Q: What does PBE give for PdSb2 (Pa-3)?
A: The conventional cell volume is 282.6 Å³ and the number of formula units Z is 4.

Q: What does r2SCAN give for ZrTiCo2Sb2 (Pm)?
A: The cell volume is 424.3 Å³, the number of formula units Z is 4 and the volume per atom is 17.68 Å³.

Q: What does HSE06+D3 give for SiCl3 (R-3)?
A: The cell volume V (hexagonal axes) is 755.3 Å³ and the number of formula units Z is 6.

Task: estimate the PET-OMat-S (machine-learned potential) result for HfCo2NiSi4 (Pm).
Answer: unit cell volume 105.3 Å³, number of formula units Z 1 and volume per atom 13.16 Å³

Task: estimate the PET-OMat-S+D3(BJ) (machine-learned potential) result for W3MoS6Se2 (Cm).
Answer: unit cell volume 435.0 Å³ and number of formula units Z 2

Task: estimate the SOGGA result for PtAgBi2 (P-3m1).
Answer: unit cell volume (4 atoms) 93.90 Å³

Q: What does PBEsol give for V3MoO6 (R3)?
A: The unit cell volume (hexagonal axes, 30 atoms) is 289.3 Å³.

Q: What does PBEsol give for La2Au4Zn2AlGa (C222)?
A: The volume of the unit cell is 409.8 Å³ and the number of formula units Z is 2.

Task: estimate the PBEsol result for Sc3NiCu2 (P4/mmm).
Answer: unit cell volume (6 atoms) 96.46 Å³

Task: estimate the r2SCAN result for Nb2Fe3Ni (R-3m).
Answer: conventional cell volume (hexagonal axes, Z = 3) 239.4 Å³

Q: What does PBEsol give for Sc3AlN4 (Pmmm)?
A: The volume of the unit cell is 84.09 Å³ and the number of atoms in the cell is 8.

Q: What does r2SCAN give for ZrB12 (Fm-3m)?
A: The cell volume V (52 atoms) is 404.0 Å³.

Task: estimate the r2SCAN result for SrCa2Br2F4 (I4/mmm).
Answer: cell volume (Z = 2) 341.3 Å³ and volume per atom 18.96 Å³

Q: What does PBE give for LuFeCrO4 (R3m)?
A: The volume of the unit cell (hexagonal axes, Z = 3) is 257.8 Å³.

Task: estimate the r2SCAN result for LiGaSi2O6 (Cc).
Answer: cell volume V (Z = 4) 676.4 Å³

Task: estimate the HSE06 result for SiS2 (I-42d).
Answer: unit-cell volume 2144 Å³ and number of formula units Z 16